First-principles data

1. KPH (space group P1), uniaxial strain ε = +3% along [100]: PET-OMat-S (machine-learned potential) (remark: doubtful: this method may have relaxed the cell to another structure than the given one) strain energy per atom 1.226 meV/atom, uniaxial stress σ (positive in tension) 0.475 GPa
2. ZrGeO4 (space group Cmmm), +0.8% biaxial strain in the (010) plane: DFT-PBEsol strain energy per atom 2.671 meV/atom, average in-plane stress (σ_xx + σ_yy)/2 (tensile > 0) 5.059 GPa
3. Be3Hg3SeTe5 (space group P3m1), uniaxial strain ε = -1% along [0001]: DFT-PBEsol strain energy per atom 0.811 meV/atom, uniaxial stress σ (positive in tension) -0.953 GPa
4. Sr4HfPbO8 (space group P2/m), sheared by +2.25% between the [001] and [010] axes: PET-MAD-S 1.6 (machine-learned potential) strain energy per atom 1.526 meV/atom, shearing stress 1.422 GPa
5. Zn2CdHgS3Se (space group Amm2), +2.25% biaxial strain in the (100) plane: DFT-PBEsol strain energy per atom 7.902 meV/atom, average in-plane stress (σ_xx + σ_yy)/2 (tensile > 0) 2.463 GPa
6. YSc2InN4 (space group P4mm), +2.25% biaxial strain in the (001) plane: DFT-PBEsol strain energy per atom 12.47 meV/atom, average in-plane stress (σ_xx + σ_yy)/2 (tensile > 0) 7.077 GPa
7. In2GaAlP3Sb (space group Cm), -1% biaxial strain in the (001) plane: PET-OMAD-S (machine-learned potential) strain energy per atom 1.410 meV/atom, average in-plane stress (σ_xx + σ_yy)/2 (tensile > 0) -0.910 GPa
8. PtAgCuAl (space group Pmmm), sheared by +1.5% between the [010] and [100] axes: EAM (force field) (remark: doubtful: it relaxed to a cell whose proportions differ from the given one's by over 8%) strain energy per atom 0.728 meV/atom, shearing stress 1.062 GPa
9. In5AlAs2Sb4 (space group P3m1), (0001) in-plane biaxial strain of +2%: DFT-PBEsol strain energy per atom 7.160 meV/atom, average in-plane stress (σ_xx + σ_yy)/2 (tensile > 0) 1.776 GPa
10. layered perovskite Sr2VO4, (001) in-plane biaxial strain of +1.5%: CHGNet 0.3.0 (machine-learned potential) strain energy per atom 0.902 meV/atom, average in-plane stress (σ_xx + σ_yy)/2 (tensile > 0) 0.287 GPa
11. tantalum phosphide (space group I41md), uniaxial strain ε = -2% along [001]: DFT (r2SCAN) strain energy per atom 4.685 meV/atom, uniaxial stress σ (positive in tension) -5.114 GPa
12. indium nitride, sheared by +5.4% between the [1-100] and [11-20] axes: MS2 strain energy per atom 7.777 meV/atom, shearing stress 2.793 GPa
13. Au2CuSn4 (space group C2/m), (010) in-plane biaxial strain of +1.5%: DFT-PBEsol (remark: doubtful) strain energy per atom 3.113 meV/atom
14. BaCaGeS4 (space group P21/m), uniaxial ε_[100] = -3%, ε_⊥ = 0: PET-OMat-S (machine-learned potential) strain energy per atom 4.872 meV/atom, uniaxial stress σ (positive in tension) -2.041 GPa
15. MoNi (space group Pmma), +2.25% shear strain between [001] and [100]: PET-MAD-S 1.6 (machine-learned potential) strain energy per atom 2.094 meV/atom, shearing stress 2.320 GPa
16. ordered Cd0.2Zn0.8S0.4Se0.6 (space group R3m), (0001) in-plane biaxial strain of -2.4%: Stillinger-Weber (force field) strain energy per atom 10.64 meV/atom, average in-plane stress (σ_xx + σ_yy)/2 (tensile > 0) -3.248 GPa